NaCd2AlS4 (space group I-42m, no. 121) | PET-OMat-S+D3(BJ) (machine-learned potential) | lowest optical phonon at the zone centre (negative if imaginary) 57.73 cm⁻¹
Al2Sn(BO3)2F2 (space group I41/amd) | DFT-HSE06 | electronic permittivity 2.41 | refractive index 1.55 | birefringence 0.016 | reflectance below the gap 0.047 | electronic polarisability 13.8 Å³ per formula unit
Bi5Se5S2 (space group C2/m) | r2SCAN+rVV10 (remark: metallic, and in good metals electrons carry most of the heat) | bulk over shear modulus 2.71 | longitudinal sound speed 2.84 km/s | transverse sound speed 1.41 km/s | mean sound speed 1.59 km/s | Debye temperature 156 K | minimum lattice thermal conductivity 0.34 W/(m K)
Li4BaSrCaSi2N6 (space group C2, no. 5), (112)-oriented surface | DFT-r2SCAN | surface energy 1.0 J/m²